Computed values

When tetragonal CuInGeS4 (space group I-4) is calculated with r²SCAN+rVV10, the mean atomic volume is 21.9 Å³/atom. We ran DFT (r2SCAN) on cubic intermetallic MgPt6Cu (space group Fm-3m) and found that its density of states at the Fermi energy is 0.78 per eV per atom. We ran DFT (r2SCAN) on stoiberite (Cu5V2O10) and found that its n(Cu 3d) per atom summed over filled states is 9.2, its VBM-referenced center of mass of the occupied Cu 3d partial DOS is -2.43 eV, its n(V 3d) per atom summed over filled states is 3.0, its VBM-referenced center of mass of the occupied V 3d partial DOS is -4.34 eV, its n(O 2p) per atom summed over filled states is 5.0 and its VBM-referenced center of mass of the occupied O 2p partial DOS is -3.88 eV. We ran hybrid DFT (HSE06) on orthorhombic LiU3O8 (lithium uranium oxide) (space group Amm2) and found that its mean atomic volume is 14.1 Å³/atom. When tetragonal Mo2Ru5SiB2 (space group P4/mbm) is calculated with DFT (r2SCAN), the spectral reflectance R(λ) at 450 nm is 54 %, the spectral reflectance R(λ) at 550 nm is 55 %, the spectral reflectance R(λ) at 633 nm is 59 % and the spectral reflectance R(λ) at 650 nm is 60 %. When CB electrons in xenotime TbPO4 is calculated with r²SCAN + SOC, the 600 K Seebeck coefficient when doped to 1e+18 carriers per cubic centimeter is -763 μV/K, the 600 K Seebeck coefficient when doped to 1e+19 carriers per cubic centimeter is -565 μV/K, the 600 K Seebeck coefficient when doped to 1e+20 carriers per cubic centimeter is -368 μV/K and the 600 K Seebeck coefficient when doped to 1e+21 carriers per cubic centimeter is -180 μV/K. When TiCo3Al2 (space group Cmmm) is calculated with DFT (r2SCAN), the volume scaling exponent of the magnetic moment is 2.31 and the bulk modulus (K) is 172 GPa. We ran DFT (r2SCAN) on MgAgGa4 (space group F-43m) and found that its ε″ (interband, 3 eV) is 8.8 and its ε″ (interband, 5 eV) is 2.5. When Li6CuB4O10 (space group P-1) is calculated with r²SCAN and HSE06, the static relative permittivity is 6.4. When monoclinic PdP2S6 (space group C2) is calculated with r²SCAN+rVV10 and r²SCAN, the frequency ω of the strongest infrared-active mode is 583 cm⁻¹, the band strength A of the most intense IR absorption is 434 km/mol, the summed IR intensity ΣI_IR is 2003 km/mol and the highest LO frequency of the IR-active modes is 596 cm⁻¹. When orthorhombic intermetallic Sr3Zn3Al8 (space group Immm) is calculated with DFT (r2SCAN), the n(Zn 3d) per atom summed over filled states is 10, the barycentre of the filled part of the Zn 3d band referenced to the Fermi energy is -7.63 eV, the n(Al 3p) per atom summed over filled states is 2.6 and the barycentre of the filled part of the Al 3p band referenced to the Fermi energy is -2.81 eV. We ran DFT (r2SCAN) on tetragonal intermetallic YAgZnGa2 (space group I-4m2) and found that its ε″ (interband, 3 eV) is 12 and its ε″ (interband, 5 eV) is 7.6. When trigonal BaAgAlF6 (barium silver aluminum fluoride) (space group P312) is calculated with AM05 (remark: doubtful: it includes the strain energy of another functional's geometry), the formation enthalpy is -3.10 eV atom⁻¹. We ran AM05 on LiCuAl2O4 (space group R-3m) (1 + 1 superlattice) and found that its electron band mass is 0.52 m₀. We ran r²SCAN+rVV10 on RbYHf2O6 (space group P21/c) and found that its mean atomic volume is 14.1 Å³/atom. When the (001) surface of PN2H (space group P212121) (ending in N over H, from the bulk band edges) is calculated with hybrid DFT (HSE06), the E_vac − E_VBM is 8.31 eV. We ran DFT (r2SCAN) on orthorhombic Zr3NiPt2Ga2Al (space group Amm2) and found that its ε″ (interband, 0.5 eV) is 6.0, its ε″ (interband, 0.75 eV) is 22, its ε″ (interband, 1 eV) is 32, its ε″ (interband, 1.25 eV) is 31, its ε″ (interband, 1.5 eV) is 29 and its ε″ (interband, 2 eV) is 26. When rhombohedral PdTe (palladium telluride) (space group R-3m) is calculated with r²SCAN+rVV10, the lightness (L*) is 89, the CIELAB red-green coordinate a* is -3, the CIE 1976 b* coordinate is 14 and the C* value in CIELAB color space is 14. When orthorhombic intermetallic La4ZnSn8 (space group Pmm2) is calculated with DFT (r2SCAN), the density of states at the Fermi energy is 0.32 per eV per atom. When rhombohedral W2CGe (space group R3m) is calculated with r²SCAN+SOC, the electronic DOS in a window of about ±0.2 eV centered on the Fermi energy is 0.506 states/eV per atom and the mean carrier speed at the Fermi energy is 5.071 10⁵ m/s. When S substituting for C (site 1 of 2) in C (space group R-3m) (1.92% S) is calculated with rev-vdW-DF2, the theoretical E_gap (HOMO-LUMO) is 0.038 eV. When tetragonal niobium phosphide (001) on a tetragonal AlInP2 (100) [zincblende (110)] substrate is calculated with r²SCAN+rVV10, the shortest film–substrate distance is 2.52 Å. When triclinic C13H13F2IN2 (space group P-1) is calculated with r²SCAN+rVV10, the avg. Bader vol. (C) is 10.1 Å3, the avg. Bader vol. (H) is 6.3 Å3, the avg. Bader vol. (N) is 12.8 Å3, the avg. Bader vol. (I) is 41.5 Å3 and the avg. Bader vol. (F) is 16.2 Å3. We ran DFT (r2SCAN) on monoclinic intermetallic Ni3Pt4Zn2 (space group C2/m) and found that its plasma frequency is 4.52 eV, its rms band velocity at the Fermi level is 4.41 ×10⁵ m/s, its λ × ρ0 is 14.0 ×10⁻¹⁶ Ω m², its lowest plasma frequency ωp is 4.28 eV, its largest principal plasma frequency is 4.90 eV and its figure of merit ρλ along the optimal transport axis is 12.7 ×10⁻¹⁶ Ω m². We ran DFT (r2SCAN) on RuAl2 (space group Fddd) and found that its lattice vibrational free energy at 50 K is 51 meV/atom, its lattice vibrational free energy at 100 K is 50 meV/atom, its lattice vibrational free energy at 200 K is 40 meV/atom, its lattice vibrational free energy at 298 K is 22 meV/atom, its lattice vibrational free energy at 600 K is -73 meV/atom and its lattice vibrational free energy at 1000 K is -257 meV/atom. We ran r²SCAN + SOC on monoclinic MnZrS3 (manganese zirconium sulfide) (space group P21/m) and found that its magnetic anisotropy energy density is 0.10 MJ/m³ and its E_MAE is 0.061 meV per magnetic atom. When the Sn self-interstitial in chalcopyrite MgSnAs2 (space group I-42d) is calculated with hybrid DFT (HSE06) (remark: further charges may be stable), the (+/2+) double donor level above the valence band is 0.99 eV, the (+/2+) double donor level below the conduction band is 0.31 eV, the (0/+) donor level above the valence band is 1.16 eV and the (0/+) donor level below the conduction band is 0.13 eV. When TaRh2 (space group Cmcm) is calculated with DFT (PBEsol), the mean atomic volume is 14.8 Å³/atom. When zinc-blende MgSe (space group F-43m) is calculated with DFT-LDA, the theoretical E_gap is 2.40 eV. Measurements on it find a band gap of 4.0 eV (zincblende). We ran r²SCAN+rVV10 on hexagonal Hf5Al3N (10-10) on a face-centered cubic gold (110) substrate, fit 2 and found that its W_sep is 3.97 J m-2, its shortest film–substrate distance is 2.53 Å and its V_CPD is -0.296 eV. When V4Mo2Cr3 (space group P-3m1) is calculated with DFT (r2SCAN), the V 3d contribution to N(EF) in states per eV per V atom is 0.72, the Mo 4d contribution to N(EF) in states per eV per Mo atom is 0.41 and the Cr 3d contribution to N(EF) in states per eV per Cr atom is 0.63. We ran r²SCAN with HSE06 band edges on the N self-interstitial in wurtzite-derived BeSiN2 and found that its number of unpaired electrons (q = +2) is 1, its number of unpaired electrons (q = +1) is 2, its number of unpaired electrons (q = 0) is 1, its number of unpaired electrons (q = -1) is 0.00 and its number of unpaired electrons (q = -3) is 0.00.